DFT results

Crystal & Space group & System & Functional & Result \\
\hline
As1 Cd1 P1 & I2$_1$2$_1$2$_1$ & temperature: 600, bands: hse06, carriers: electrons, doping: 19 & strained cells' stresses (r2SCAN) & input longitudinal modulus for the AMSET calculation 81 GPa \\
F5 Fr1 Ge1 & Imma & - & r2SCAN shifted to the HSE06 gap + spin-orbit coupling & refractive index n (λ → ∞) 1.45; electronic dielectric constant 2.09; 589 nm refractive index 1.45; birefringence Δn at long wavelengths 0.011; birefringence Δn at 589 nm 0.012; Abbe coefficient 86 \\